Calculated properties

Crystal  Space group  Functional  Result
Ba7Ir(BO3)6  R-3  r²SCAN  DOS effective mass m_d* of the conduction band 10 m₀; effective density of states in the conduction band at 300 K 8.2e+20 cm^-3; energy distance to the next-lowest conduction band with the same spin orientation 2.79 eV; spin splitting between the conduction band edges 2.56 eV; m_h* 33 m₀; hole DOS effective mass 8.8 m₀
SnBiF₇  P2₁/c, no. 14  r²SCAN  DOS effective mass m_d* of the conduction band 1.5 m₀; effective density of states in the conduction band at 300 K 4.4e+19 cm^-3; CB1–CB2 separation 0.17 eV; m_h* 0.99 m₀; hole DOS effective mass 1.2 m₀; effective DOS N_v (T = 300 K) 3.2e+19 cm^-3
C₁₂H₁₅Cl₃NO₅P  P2₁, no. 4  r²SCAN+rVV10  DOS effective mass m_d* of the conduction band 15 m₀; effective density of states in the conduction band at 300 K 1.4e+21 cm^-3; CB1–CB2 separation 0.00 eV; m_h* 29 m₀; hole DOS effective mass 13 m₀; effective DOS N_v (T = 300 K) 1.1e+21 cm^-3
RbCs₂I₃  P-3m1, no. 164  r²SCAN+rVV10  DOS effective mass m_d* of the conduction band 0.35 m₀; effective density of states in the conduction band at 300 K 5.1e+18 cm^-3; CB1–CB2 separation 1.07 eV; m_h* 2.8 m₀; hole DOS effective mass 5.4 m₀; effective DOS N_v (T = 300 K) 3.1e+20 cm^-3
C₅H₆NO₃P  Pna2₁, no. 33  r²SCAN+rVV10  DOS effective mass m_d* of the conduction band 3.3 m₀; effective density of states in the conduction band at 300 K 1.5e+20 cm^-3; CB1–CB2 separation 0.00 eV; m_h* 7.3 m₀; hole DOS effective mass 11 m₀; effective DOS N_v (T = 300 K) 9.8e+20 cm^-3
BiTl₂CsBr₆  R3, no. 146  r²SCAN+rVV10  DOS effective mass m_d* of the conduction band 6.1 m₀; effective density of states in the conduction band at 300 K 3.8e+20 cm^-3; CB1–CB2 separation 0.09 eV; m_h* 2.1 m₀; hole DOS effective mass 2.2 m₀; effective DOS N_v (T = 300 K) 8.3e+19 cm^-3
Rh₂SrO₆  P-31m, no. 162  r²SCAN  DOS effective mass m_d* of the conduction band 5.3 m₀; effective density of states in the conduction band at 300 K 3e+20 cm^-3; energy distance to the next-lowest conduction band with the same spin orientation 0.00 eV; m_h* 3.2 m₀; hole DOS effective mass 6.3 m₀; effective DOS N_v (T = 300 K) 4e+20 cm^-3
LiTlUBr6  P-31c  r²SCAN+U  DOS effective mass m_d* of the conduction band 12 m₀; effective density of states in the conduction band at 300 K 1.1e+21 cm^-3; energy distance to the next-lowest conduction band with the same spin orientation 0.00 eV; spin splitting between the conduction band edges 1.02 eV; m_h* 1.7 m₀; hole DOS effective mass 0.96 m₀
PdNaKCl₆  P312, no. 149  r²SCAN+rVV10  DOS effective mass m_d* of the conduction band 10 m₀; effective density of states in the conduction band at 300 K 8.5e+20 cm^-3; CB1–CB2 separation 0.04 eV; m_h* 6.0 m₀; hole DOS effective mass 10 m₀; effective DOS N_v (T = 300 K) 8e+20 cm^-3
TcNa₂F₇  C2/c, no. 15  r²SCAN  DOS effective mass m_d* of the conduction band 37 m₀; effective density of states in the conduction band at 300 K 5.7e+21 cm^-3; energy distance to the next-lowest conduction band with the same spin orientation 0.01 eV; m_h* 27 m₀; hole DOS effective mass 20 m₀; effective DOS N_v (T = 300 K) 2.2e+21 cm^-3
Pu₂CeSr₃N₆  C2/m, no. 12  r²SCAN  DOS effective mass m_d* of the conduction band 2.2 m₀; effective density of states in the conduction band at 300 K 8.4e+19 cm^-3; energy distance to the next-lowest conduction band with the same spin orientation 0.03 eV; spin splitting between the conduction band edges 0.25 eV; m_h* 1.3 m₀; hole DOS effective mass 1.6 m₀
Rb3KAu6S5  P31m  r²SCAN+rVV10  DOS effective mass m_d* of the conduction band 1.0 m₀; effective density of states in the conduction band at 300 K 2.5e+19 cm^-3; CB1–CB2 separation 0.67 eV; m_h* 3.2 m₀; hole DOS effective mass 5.1 m₀; effective DOS N_v (T = 300 K) 2.9e+20 cm^-3
TiZnAs₂O₆  Pm, no. 6  r²SCAN  DOS effective mass m_d* of the conduction band 4.4 m₀; effective density of states in the conduction band at 300 K 2.3e+20 cm^-3; CB1–CB2 separation 0.33 eV; m_h* 3.4 m₀; hole DOS effective mass 4.3 m₀; effective DOS N_v (T = 300 K) 2.2e+20 cm^-3
C₁₅H₁₂N₂OS  P-1, no. 2  r²SCAN+rVV10  DOS effective mass m_d* of the conduction band 7.4 m₀; effective density of states in the conduction band at 300 K 5e+20 cm^-3; CB1–CB2 separation 0.30 eV; m_h* 5.5 m₀; hole DOS effective mass 4.4 m₀; effective DOS N_v (T = 300 K) 2.3e+20 cm^-3
half-Heusler SnPdZr  -  r²SCAN  DOS effective mass m_d* of the conduction band 1.5 m₀; effective density of states in the conduction band at 300 K 4.8e+19 cm^-3; CB1–CB2 separation 0.90 eV; m_h* 0.76 m₀; hole DOS effective mass 2.6 m₀; effective DOS N_v (T = 300 K) 1e+20 cm^-3
Hf₂ON₂  P1, no. 1  r²SCAN  DOS effective mass m_d* of the conduction band 0.64 m₀; effective density of states in the conduction band at 300 K 1.3e+19 cm^-3; CB1–CB2 separation 0.64 eV; m_h* 1.8 m₀; hole DOS effective mass 2.5 m₀; effective DOS N_v (T = 300 K) 1e+20 cm^-3
KCeCuTe3  Cmcm  r²SCAN+rVV10  DOS effective mass m_d* of the conduction band 26 m₀; effective density of states in the conduction band at 300 K 3.4e+21 cm^-3; CB1–CB2 separation 0.00 eV; m_h* 1.4 m₀; hole DOS effective mass 2.3 m₀; effective DOS N_v (T = 300 K) 8.8e+19 cm^-3
ScLiGe₂O₆  P2₁/c, no. 14  r²SCAN  DOS effective mass m_d* of the conduction band 0.53 m₀; effective density of states in the conduction band at 300 K 9.8e+18 cm^-3; CB1–CB2 separation 0.79 eV; m_h* 7.0 m₀; hole DOS effective mass 8.7 m₀; effective DOS N_v (T = 300 K) 6.4e+20 cm^-3
CsB7O10(OH)2  C2/c  r²SCAN  DOS effective mass m_d* of the conduction band 0.56 m₀; effective density of states in the conduction band at 300 K 1.1e+19 cm^-3; CB1–CB2 separation 0.61 eV; m_h* 13 m₀; hole DOS effective mass 11 m₀; effective DOS N_v (T = 300 K) 9.2e+20 cm^-3
Pb₂Zn₂Rb₃Cs  Pm, no. 6  r²SCAN  DOS effective mass m_d* of the conduction band 0.24 m₀; effective density of states in the conduction band at 300 K 3e+18 cm^-3; CB1–CB2 separation 0.21 eV; m_h* 1.6 m₀; hole DOS effective mass 2.9 m₀; effective DOS N_v (T = 300 K) 1.2e+20 cm^-3
C4H12CuN10O2  P21/c  r²SCAN+rVV10  DOS effective mass m_d* of the conduction band 13 m₀; effective density of states in the conduction band at 300 K 1.1e+21 cm^-3; energy distance to the next-lowest conduction band with the same spin orientation 0.00 eV; spin splitting between the conduction band edges 2.01 eV; m_h* 8.8 m₀; hole mass m_h along the layers 5.9 m₀
C20H22N8Pd  P-1  r²SCAN+rVV10  DOS effective mass m_d* of the conduction band 5.2 m₀; effective density of states in the conduction band at 300 K 3e+20 cm^-3; CB1–CB2 separation 0.49 eV; m_h* 4.3 m₀; hole DOS effective mass 6.6 m₀; effective DOS N_v (T = 300 K) 4.3e+20 cm^-3
Cd₃O₆S  P-1, no. 2  r²SCAN  DOS effective mass m_d* of the conduction band 0.35 m₀; effective density of states in the conduction band at 300 K 5.2e+18 cm^-3; CB1–CB2 separation 2.79 eV; m_h* 2.9 m₀; hole DOS effective mass 3.3 m₀; effective DOS N_v (T = 300 K) 1.5e+20 cm^-3
CaZn₂B₂O₆  P-3, no. 147  r²SCAN+rVV10  DOS effective mass m_d* of the conduction band 0.61 m₀; effective density of states in the conduction band at 300 K 1.2e+19 cm^-3; CB1–CB2 separation 1.50 eV; m_h* 3.7 m₀; hole DOS effective mass 14 m₀; effective DOS N_v (T = 300 K) 1.3e+21 cm^-3
Pd₂CoK₂O₆  C2/m, no. 12  r²SCAN+U  DOS effective mass m_d* of the conduction band 3.6 m₀; effective density of states in the conduction band at 300 K 1.7e+20 cm^-3; energy distance to the next-lowest conduction band with the same spin orientation 0.42 eV; spin splitting between the conduction band edges 0.01 eV; m_h* 14 m₀; hole DOS effective mass 9.8 m₀
RbCsGeO₂Se  C2/m, no. 12  r²SCAN+rVV10  DOS effective mass m_d* of the conduction band 0.41 m₀; effective density of states in the conduction band at 300 K 6.5e+18 cm^-3; CB1–CB2 separation 1.70 eV; m_h* 4.5 m₀; hole DOS effective mass 6.8 m₀; effective DOS N_v (T = 300 K) 4.5e+20 cm^-3
Ca₄PCl₅  C2/m, no. 12  r²SCAN+rVV10  DOS effective mass m_d* of the conduction band 0.97 m₀; effective density of states in the conduction band at 300 K 2.4e+19 cm^-3; CB1–CB2 separation 0.95 eV; m_h* 1.0 m₀; hole DOS effective mass 2.4 m₀; effective DOS N_v (T = 300 K) 9.3e+19 cm^-3
NpTl₂Cl₆  P2₁/c, no. 14  r²SCAN+rVV10  DOS effective mass m_d* of the conduction band 10 m₀; effective density of states in the conduction band at 300 K 7.9e+20 cm^-3; energy distance to the next-lowest conduction band with the same spin orientation 0.00 eV; spin splitting between the conduction band edges 0.46 eV; m_h* 19 m₀; hole DOS effective mass 13 m₀
UTl₂K₃S₆  P-1, no. 2  r²SCAN+rVV10  DOS effective mass m_d* of the conduction band 7.4 m₀; effective density of states in the conduction band at 300 K 5e+20 cm^-3; energy distance to the next-lowest conduction band with the same spin orientation 0.02 eV; m_h* 27 m₀; hole DOS effective mass 9.9 m₀; effective DOS N_v (T = 300 K) 7.8e+20 cm^-3
C10H10O6  C2/c  r²SCAN+rVV10  DOS effective mass m_d* of the conduction band 11 m₀; effective density of states in the conduction band at 300 K 9.4e+20 cm^-3; CB1–CB2 separation 0.10 eV; m_h* 3.3 m₀; hole DOS effective mass 3.2 m₀; effective DOS N_v (T = 300 K) 1.4e+20 cm^-3
MgCaK₂As₂  P-4m2, no. 115  r²SCAN+rVV10  DOS effective mass m_d* of the conduction band 0.20 m₀; effective density of states in the conduction band at 300 K 2.3e+18 cm^-3; CB1–CB2 separation 1.01 eV; m_h* 2.7 m₀; hole DOS effective mass 12 m₀; effective DOS N_v (T = 300 K) 1e+21 cm^-3
CaMn3(CO3)4  R32  r²SCAN+U  DOS effective mass m_d* of the conduction band 2.5 m₀; effective density of states in the conduction band at 300 K 9.7e+19 cm^-3; energy distance to the next-lowest conduction band with the same spin orientation 0.06 eV; m_h* 8.0 m₀; hole DOS effective mass 9.1 m₀; effective DOS N_v (T = 300 K) 6.9e+20 cm^-3